| Formula | Functional | 300 K electronic band gap with lattice vibrations treated in r²SCAN [eV] |
|---|---|---|
| ilmenite-type MgSnO3 | HSE06's gap, shifted by Allen-Heine-Cardona theory (r2SCAN) and a learned potential's expansion (of a structure that only it relaxed) | 3.85 |